## MgYGaSn in Pmmm
MACE-MPA-0 (machine-learned potential) results
cell volume: 90.91 Å³
number of formula units Z: 1

## Mg4AgGa3 in Pmma
r2SCAN meta-GGA results
cell volume (Z = 2): 294.2 Å³

## ZnHfTa2O8 in P2
HSE06 hybrid DFT results
cell volume (Z = 1): 139.4 Å³

## TiSiSe2 in Pmm2
rev-vdW-DF2 results
cell volume: 80.77 Å³
number of atoms in the cell: 4

## Ca2SeS in P4/mmm
DFT-LDA results
cell volume: 91.70 Å³
number of atoms in the cell: 4
volume per atom: 22.93 Å³

## Na5Al(PO4)2F2 in P-3
r2SCAN meta-GGA results
cell volume: 621.0 Å³
number of formula units Z: 3

## MoPtSe4 in P2/m
rVV10 results
cell volume: 134.4 Å³
number of atoms in the cell: 6

## Sc4P3S in Cmmm
r2SCAN meta-GGA results
cell volume (Z = 2): 296.3 Å³

## Cu2AuBi in F-43m
r2SCAN meta-GGA results
cell volume (16 atoms): 287.0 Å³

## Ti5Pb3 in P63/mcm
DFT (PBEsol) results
cell volume: 311.2 Å³
number of atoms in the cell: 16

## RhO(OH) in R3m
optB86b-vdW results
cell volume (hexagonal axes): 111.6 Å³
number of atoms in the cell: 12
volume per atom: 9.300 Å³

## ZnCo3Fe8O16 in P-4m2
r²SCAN+U results
cell volume (Z = 1): 301.8 Å³
volume per atom: 10.78 Å³

## MgTlInSnS4 in I222
PET-OMAD-S (machine-learned potential) results
cell volume (Z = 2): 383.1 Å³

## InTaO4 in F-43m
vdW-DF2 results
cell volume: 756.3 Å³
number of atoms in the cell: 24
volume per atom: 31.51 Å³

## KBiSn2O6 in R3
r2SCAN meta-GGA results
cell volume (hexagonal axes): 406.8 Å³
number of atoms in the cell: 30
volume per atom: 13.56 Å³

## Bi5NbO8(AsO4)2 in P2
r²SCAN+rVV10 results
cell volume (24 atoms): 317.5 Å³

## NdInSb2 in Cmcm
r²SCAN+rVV10 results
cell volume (16 atoms): 484.3 Å³

## Ba15PbZr4Ti12O48 in R3m
HSE06 hybrid DFT results
cell volume (hexagonal axes): 3209 Å³
number of formula units Z: 3
volume per atom: 13.37 Å³

## GaAl4N2P3 in Cm
DFT (PBEsol) results
cell volume (Z = 2): 325.8 Å³
volume per atom: 16.29 Å³

## GaAs in P63/mmc
DFT (PBE) results
cell volume (Z = 2): 79.42 Å³

## Ni2HgGa in P42/mmc
DFT (PBEsol) results
cell volume: 215.9 Å³
number of atoms in the cell: 16

## Rb2InSnBr5 in Cmc21
r²SCAN+rVV10 results
cell volume: 1280 Å³
number of atoms in the cell: 36
volume per atom: 35.55 Å³

## hexagonal InGaO3 in P63/mmc
MACE-MPA-0 (machine-learned potential) results
cell volume (10 atoms): 120.1 Å³
volume per atom: 12.01 Å³

## CaPbF6 in Fm-3m
r2SCAN meta-GGA results
cell volume (Z = 4): 640.9 Å³